Computed values

DFT-r2SCAN predicts that monoclinic LiO6RuSr2 [No. 14] has a cell volume (Z = 2) of 238.0 Å³.

r2SCAN+rVV10 predicts that hexagonal MnNi2Se3 [No. 187] has a unit cell volume (12 atoms) of 204.0 Å³ and a volume per atom of 17.00 Å³.

SOGGA11 predicts that monoclinic ordered Sn0.2Ge0.2Si0.6 [No. 12] has a unit cell volume (20 atoms) of 460.2 Å³.

PET-OMAD-S+D3(BJ) (machine-learned potential) gives trigonal Al3GaN6Y2 [No. 156] a unit cell volume of 122.4 Å³, a number of formula units Z of 1 and a volume per atom of 10.20 Å³.

r2SCAN+rVV10 predicts that cristobalite-like boron phosphate has a volume of the conventional unit cell (12 atoms) of 123.6 Å³.

r2SCAN+U predicts that cubic B3Fe2O12Y3 [No. 230] has a volume of the conventional unit cell of 1558 Å³, a number of formula units Z of 8 and a volume per atom of 9.740 Å³.

SCAN predicts that rock-salt lanthanum monotelluride has a cell volume (8 atoms) of 272.2 Å³.

HISS gives CaHf2Ir2 [I4/mmm] a cell volume V of 219.4 Å³ and a number of atoms in the cell of 10.

DFT-PBEsol gives rhombohedral Co2Ni2Pt3 [No. 160] a cell volume V (hexagonal axes, Z = 3) of 267.7 Å³ and a volume per atom of 12.75 Å³.

DFT-PBEsol gives LiAlF4 [P-43m] a conventional cell volume of 71.27 Å³, a number of formula units Z of 1 and a volume per atom of 11.88 Å³.

DFT-r2SCAN gives hexagonal CScSeY [No. 186] a unit cell volume (Z = 2) of 146.7 Å³ and a volume per atom of 18.34 Å³.

PET-OMat-S (machine-learned potential) gives monoclinic BaS3 (barium trisulfide) [No. 12] a cell volume V of 203.6 Å³ and a number of atoms in the cell of 8.

PET-MAD-S 1.6 (machine-learned potential) predicts that trigonal HgPb2S3 [No. 164] has a unit-cell volume of 297.9 Å³, a number of formula units Z of 2 and a volume per atom of 24.82 Å³.

r2SCAN+rVV10 predicts that trigonal CuGaO5Sc2 [No. 156] has a conventional cell volume (Z = 1) of 103.9 Å³.

DFT-PBE predicts that FeTi2P2Cl2 [Cm] (remark: doubtful) has a unit cell volume (Z = 2) of 265.2 Å³.

DFT-r2SCAN predicts that CsCl-type LuZn has a volume of the conventional unit cell of 41.72 Å³ and a number of atoms in the cell of 2.

r2SCAN+rVV10 gives HfZr3S8 [R-3m] a cell volume V (hexagonal axes) of 838.8 Å³, a number of formula units Z of 3 and a volume per atom of 23.30 Å³.

optB86b-vdW predicts that Nb3S2 [I4/mmm] has a volume of the unit cell (Z = 2) of 171.1 Å³.

DFT-r2SCAN predicts that MgTi2Pd3 [P4/mmm] has a unit-cell volume (6 atoms) of 93.30 Å³.

DFT-r2SCAN gives CsPt2Se3 [R-3m] a unit cell volume (hexagonal axes) of 1039 Å³ and a number of atoms in the cell of 36.

DFT-r2SCAN gives monoclinic AlAsO6Zn2 [No. 15] a unit cell volume of 405.2 Å³, a number of formula units Z of 4 and a volume per atom of 10.13 Å³.

r2SCAN+rVV10 gives trigonal I6Na2Pt [No. 162] a unit cell volume of 337.9 Å³ and a number of formula units Z of 1.

OFR2 gives tetragonal Si2WZr2 [No. 127] a unit cell volume (10 atoms) of 168.0 Å³ and a volume per atom of 16.80 Å³.

DFT-PBE predicts that trigonal ordered GaAs0.5Sb0.5 [No. 156] has a cell volume V (4 atoms) of 107.3 Å³ and a volume per atom of 26.84 Å³.

r2SCAN+rVV10 gives triclinic O5Si2Sn [No. 2] a volume of the conventional unit cell (Z = 2) of 223.0 Å³ and a volume per atom of 13.94 Å³.

DFT-PBEsol gives rhombohedral Ir3Ni2 [No. 166] a conventional cell volume (hexagonal axes, Z = 3) of 192.1 Å³.

DFT-r2SCAN gives trigonal Li2SeTeZn [No. 156] a unit-cell volume of 108.4 Å³ and a number of atoms in the cell of 5.

rVV10 predicts that Mn3Sn [P63/mmc] has a cell volume of 112.2 Å³, a number of formula units Z of 2 and a volume per atom of 14.02 Å³.

SOGGA gives monoclinic Zn5Zr [No. 10] a cell volume V of 91.11 Å³ and a number of atoms in the cell of 6.

HSEsol gives rhombohedral BiLuMg2O6 [No. 146] a volume of the unit cell (hexagonal axes) of 351.9 Å³ and a number of atoms in the cell of 30.

MACE-MPA-0+D3(BJ) (machine-learned potential) predicts that rhombohedral AuK5P2 [No. 166] has a unit-cell volume (hexagonal axes, Z = 3) of 676.6 Å³.

DFT-PBEsol gives K2BaSnI6 [R3] a conventional cell volume (hexagonal axes) of 1414 Å³ and a number of formula units Z of 3.